formula & space group & method & energy of formation [eV per atom] \\
\hline
ScZrRhIr & F-43m, #216 & r²SCAN & -1.00 \\